r2SCAN shifted to the HSE06 gap gives Zn2TiO4 (P4322) a refractive index at long wavelengths of 2.10, an electronic permittivity of 4.42, a refractive index at 589 nm of 2.16, a birefringence at long wavelengths of 0.004, a birefringence at 589 nm of 0.005 and a Abbe number of 25. In experiments on Zn2TiO4 (Fd-3m), the refractive index is 2.17 (at 589 nm).
r2SCAN+rVV10 shifted to the HSE06 gap gives C$_{18}$H$_{16}$ (P2$_1$/c) a refractive index at long wavelengths of 2.18, an electronic permittivity of 4.76, a birefringence at long wavelengths of 1.284, a birefringence at 589 nm of 2.699 and an onset of direct absorption at 1 per μm of 2.43 eV.
r2SCAN shifted to the HSE06 gap gives Ga2TiO5 (C2/c) a refractive index at long wavelengths of 2.11, an electronic permittivity of 4.46, a refractive index at 589 nm of 2.17, a birefringence at long wavelengths of 0.118, a birefringence at 589 nm of 0.131 and a Abbe number of 25.
r2SCAN shifted to the HSE06 gap predicts that TiO$_2$ (Pnma) has a refractive index at long wavelengths of 2.22, an electronic permittivity of 4.92, a refractive index at 589 nm of 2.29, a birefringence at long wavelengths of 0.349, a birefringence at 589 nm of 0.384 and a Abbe number of 24. In the lab, TiO2 (phase not stated) shows a refractive index of 2.58 and a size of the birefringence of 0.287 (single crystal). In the lab, TiO2 (rutile, P42/mnm) shows an electronic permittivity of 7.
r2SCAN shifted to the HSE06 gap predicts that LiAuGa$_2$Se$_4$ (I$\bar{4}$) has a refractive index at long wavelengths of 2.67, an electronic permittivity of 7.11, a refractive index at 589 nm of 3.01, a birefringence at long wavelengths of 0.049, a birefringence at 589 nm of 0.087 and an onset of direct absorption at 1 per μm of 1.80 eV.
r2SCAN shifted to the HSE06 gap gives La2O2(SeO3) (Pc) a refractive index at long wavelengths of 1.91, an electronic permittivity of 3.63, a refractive index at 589 nm of 1.94, a birefringence at long wavelengths of 0.042, a birefringence at 589 nm of 0.046 and a Abbe number of 38.
r2SCAN+rVV10 shifted to the HSE06 gap gives (H$_3$O)(HF)$_3$F (P$\bar{1}$) a refractive index at long wavelengths of 1.35, an electronic permittivity of 1.81, a refractive index at 589 nm of 1.35, a birefringence at long wavelengths of 0.092, a birefringence at 589 nm of 0.093 and a Abbe number of 130.
r2SCAN+rVV10 shifted to the HSE06 gap gives C$_{13}$H$_{14}$Co (Pc) a refractive index at long wavelengths of 1.82, an electronic permittivity of 3.32, a refractive index at 589 nm of 1.86, a birefringence at long wavelengths of 0.113, a birefringence at 589 nm of 0.141 and an onset of direct absorption at 1 per μm of 3.44 eV.
r2SCAN+rVV10 shifted to the HSE06 gap predicts that Te2Se (R3m) has a refractive index at long wavelengths of 5.03, an electronic permittivity of 25.3, a refractive index at 589 nm of 6.13, a birefringence at long wavelengths of 0.477, a birefringence at 589 nm of 1.242 and an onset of direct absorption at 1 per μm of 1.04 eV.